Calculated properties

cubic BaSrCaMoO₆ in F-43m was studied in PBEsol, where its volume of the unit cell equals 566.7 Å³, its number of atoms in the cell equals 40 and its volume per atom equals 14.17 Å³.
tetragonal Na₂Ti₂Sb₂O in I4/mmm was studied in MACE-MPA-0 (machine-learned potential), where its volume of the unit cell (14 atoms) equals 286.3 Å³.
Within r²SCAN+rVV10, Ag2AlBSe4 in I-4 is found to have a volume of the unit cell of 344.8 Å³ and a number of atoms in the cell of 16.
Within MS-B86bl, tetragonal BaCuAlSi₂ in I-4m2 is found to have a volume of the unit cell of 198.0 Å³, a number of atoms in the cell of 10 and a volume per atom of 19.80 Å³.
Within PBE+U, rhombohedral Sr₆Gd₂W₃O₁₈ in R-3m is found to have a volume of the unit cell (hexagonal axes, Z = 3) of 1287 Å³.
Within r²SCAN+rVV10, tetragonal MgZn(CN₂)₂ in I-42d is found to have a volume of the unit cell of 424.0 Å³ and a number of atoms in the cell of 32.
Within r²SCAN+rVV10, trigonal Pd₂InTe₃ in P-3m1 is found to have a volume of the unit cell of 294.1 Å³ and a number of atoms in the cell of 12.
BiCuO4 in Cmmm was studied in r²SCAN, where its volume of the unit cell equals 139.9 Å³ and its number of atoms in the cell equals 12.